DFT results

crystal	symmetry	theory	remark	total spin moment [μB per formula unit]
ScNi4Zn	F-43m	r2SCAN	-	0.00
MnRh₂SO₈	P2/m, monoclinic	r2SCAN	another spin order may be lower	3.05
ZrNbI5	P-1	r2SCAN+rVV10	-	0.00
D03 Fe₃Ga	-	PBEsol	-	5.89
Pr₂₃Ir₇Tl₄	P6₃mc, hexagonal	r2SCAN	4f moments left out	0.00
Y₂Cr₂O₇	I4₁/a, tetragonal	r2SCAN+U	-	4.00
MnCo₂Ni	I4̄m2, tetragonal	r2SCAN	another spin order may be lower	7.80
LiNi₂CrO₄	Fmmm, orthorhombic	r2SCAN+U	-	0.00
Y8As3S4	C2/m	r2SCAN	-	0.00
LiLuGeO4	I-4	r2SCAN	-	0.00
NbSbO₅	Imma, orthorhombic	HSE06	-	0.00
HoB	Cmcm	r2SCAN+D4	4f moments left out	0.00
Ga₂Ge₇	P6̄m2, hexagonal	r2SCAN	-	0.00
Mn₂TiRuO₆	R3, rhombohedral	r2SCAN+U	-	8.0
Sn₂SCl₂	Fdd2, orthorhombic	r2SCAN	-	0.00
Ge₂Se₃S	I2₁2₁2₁, orthorhombic	r2SCAN+rVV10	-	0.00